compound	symmetry	theory	remark	result
MoZrN	#31	PET-OMAD-S (machine-learned potential)	without LO-TO splitting	highest zone-center phonon frequency 678 cm-1
AgHf2	#65	r2SCAN	-	formation energy 0.2 eV/atom
Bi2YO4Br	#123	r2SCAN	-	electron Frohlich coupling 1.40; electron polaron binding 63 meV; electron polaron mass 0.34 m_e; hole Frohlich coupling 2.76; hole polaron binding 128 meV; mean longitudinal polar phonon 44 meV
Ga3AlMn2Ti2	#107	r2SCAN	doubtful	transverse speed of sound in a polycrystal 3.341 km/s; elastic Debye temperature 448.8 K
Sn3Si2Ge2C3	#8	AM05	-	formation energy 0.5 eV/atom
Bi4Zn3Ca2	#64	r²SCAN+rVV10	-	states at Fermi level with spin-orbit coupling 0.34 per eV per atom
Li4SiGeS6	#1	TASK	doubtful	hole mass (harmonic mean over directions) 2.327 m_e
NdSe(100) [Fm-3m]/ScS(100) [Fm-3m] junction	-	r²SCAN+rVV10	-	work of separation 0.646 J/m²; shortest distance across 2.89 Å; contact potential 0.0444 eV